Zr2Fe3Al (space group P63/mmc), (20-21) surface by r2SCAN meta-GGA → E_surf 2.27 J/m²
MnBaAs2O8 (100) surface (space group #12), 8.1 Å film by r2SCAN meta-GGA (remark: not the ground state) → E_surf 1.39 J/m²
L12 ZrIr3 (space group Pm-3m), (221) surface by r2SCAN meta-GGA → E_surf 2.83 J/m²
Ru3Ir2NiAl2 (space group P4/mmm), (110) surface, 5.8 Å film by HSE06 hybrid DFT (remark: doubtful: it includes the strain energy of another functional's geometry) → E_surf 2.86 J/m²
silicon ditelluride (110) surface (space group #72) by r2SCAN+rVV10 → E_surf 0.14 J/m²
CsScS2 (space group C2/c), (100) surface by r2SCAN meta-GGA → E_surf 0.19 J/m²
Ba5Ru2O11 (010) surface (space group #15), terminated by Ba (out of Ba3Ru2) over O, 4 O, Ba2Ru2 (out of Ba3Ru2) and 2 O by r2SCAN meta-GGA → E_surf 0.79 J/m²
AuCaSrN (001) surface (space group #63), 9.8 Å film by r2SCAN meta-GGA → E_surf 0.62 J/m²
BiCs3O3 (110) surface (space group #198), terminated by O over CsO2 by r2SCAN+rVV10 → E_surf 0.33 J/m²
InPd2La2 (100) surface (space group #127), 11.7 Å film by HSE06 hybrid DFT (remark: doubtful: it includes the strain energy of another functional's geometry) → E_surf 1.16 J/m²
distrontium diphosphate (001) surface (space group #62), terminated by O (out of 3 O) over P, O, 2 O (out of 3 O) and Sr by r2SCAN meta-GGA → E_surf 1.09 J/m²
NiCaAsN (100) surface (space group #129), 5.5 Å film by r2SCAN meta-GGA → E_surf 1.20 J/m²
La2BiS (space group P63/mmc), (10-12) surface by r2SCAN meta-GGA → E_surf 0.78 J/m²
Ag3SrSb2 (01-13) surface (space group #164) by r2SCAN meta-GGA → E_surf 0.51 J/m²
Y4NiAg (space group F-43m), (111) surface, no spin by r2SCAN meta-GGA → E_surf 1.04 J/m²
Ba2Gd2O5 (space group P4mm), (110) surface by r2SCAN meta-GGA → E_surf 0.67 J/m²
Ca2LuTaN4 (space group P2/c), (121) surface by r2SCAN meta-GGA → E_surf 0.98 J/m²
PtPdAs4 (001) surface (space group #14), 6.0 Å film by GGA-PBEsol → E_surf 1.00 J/m²
SrTeO4 (space group P2/c), (010) surface, 18.1 Å film by r2SCAN+rVV10 → E_surf 0.62 J/m²
lanthanum disilicide (21-31) surface (space group #191) by r2SCAN meta-GGA → E_surf 0.78 J/m²
tricalcium divanadate (20-1) surface (space group #12) by r2SCAN meta-GGA → E_surf 0.70 J/m²
Ge3N4 (space group I-43d), (211) surface by r2SCAN meta-GGA (remark: may be polar) → E_surf 2.33 J/m²
IrRhSb (101) surface (space group #62) by r2SCAN meta-GGA (remark: perhaps lowered by a distortion) → E_surf 1.10 J/m²
VZnSF5 (010) surface (space group #2), terminated by half a layer of V over 3 F by r2SCAN meta-GGA → E_surf 0.41 J/m²
BiAuSr (11-20) surface (space group #186), 9.6 Å film by r2SCAN meta-GGA (remark: doubtful: it includes the strain energy of another functional's geometry) → E_surf 0.64 J/m²
HgMg2Se3 (010) surface (space group #36) by r2SCAN meta-GGA → E_surf 0.37 J/m²
MnNb2B4 (110) surface (space group #71) by r2SCAN meta-GGA → E_surf 2.61 J/m²
tetragonal hafnium(IV) oxide (102) surface by r2SCAN meta-GGA → E_surf 1.48 J/m²
Sn4Au2Pd (010) surface (space group #12), 10.4 Å film by HSE06 hybrid DFT (remark: doubtful: it includes the strain energy of another functional's geometry) → E_surf 0.82 J/m²
MoAlSi (space group C2), (11-1) surface by r2SCAN meta-GGA → E_surf 2.10 J/m²
gadolinium orthoniobate (101) surface (space group #88), 9.4 Å film by PET-OMat-S (machine-learned potential) → E_surf 0.93 J/m²
Cd4Ba3O7 (001) surface (space group #12) by r2SCAN meta-GGA → E_surf 0.80 J/m²